When B2S2O9 (space group #5) is calculated with DFT-r2SCAN, the magnetization M is 0.00 μ_B/atom.

When Au4BiPb (space group #216) is calculated with rSCAN (remark: doubtful: it includes the strain energy of another functional's geometry), the excess enthalpy over a mechanical mixture of Fd-3m Au2Pb and Fd-3m Au2Bi is -8.735 meV atom⁻¹.

When La3InO6 (space group #148) is calculated with DFT-r2SCAN, the theoretical density is 6.16 g/cc and the energy above the convex hull of competing phases is 32 meV atom⁻¹.

We ran r2SCAN+rVV10 on Ag2CuSbS3 (space group #9) and found that its atomic volume is 20.9 Å3/atom.

We ran r2SCAN+D4 on Pt2SeBr2 (space group #119) and found that its theoretical density is 8.49 g/cc and its energy above the convex hull of competing phases is -4 meV atom⁻¹.

We ran DFT-r2SCAN on Cu3Ge (space group #65) and found that its atomic volume is 13.1 Å3/atom.

When NbRu3Al2 (space group #164) is calculated with PW91, the calculated E_gap is 0.00 eV.

When RePt2Ag (space group #166) is calculated with DFT-r2SCAN, the theoretical density is 18.41 g/cc, the energy above the convex hull of competing phases is 129 meV atom⁻¹, the cohesion energy is 5.46 eV atom⁻¹ and the density of states at the Fermi energy is 0.90 per eV per atom.